DFT results

formula; symmetry; functional; remark; total magnetic moment [μB per formula unit]
Au1 Cs1; C2/c; r2SCAN; -; 0.00
Ba(OH)2·H2O; Pmc21; r2SCAN+rVV10; -; 0.00
Ge1 Li2 O5 Ti1; P1; r2SCAN; -; 0.00
Cd1 Ge15 S48 Si16; P1; r2SCAN+D4; -; 0.00
MgMoSi2; P4/mmm; r2SCAN+rVV10; -; 0.00
La1 S2 Tl1; R-3m; r2SCAN+rVV10; -; 0.00
Al1 Fe2 O4; Imma; r2SCAN; not the ground state; 9.00
N2 O1 Sc2 V1; Immm; r2SCAN; -; 0.00
C2 Tl2 Zr3; R-3m; r2SCAN; -; 0.00
Co9 Fe1 In2 N3; P-3m1; PBEsol+SOC; another spin order may be lower; 12.78
K3NiFeO4; Cmcm; PBE+U; -; 0.00
Mn1 O1 Sb1 Sm1; P4/nmm; r2SCAN; 4f moments left out; 0.00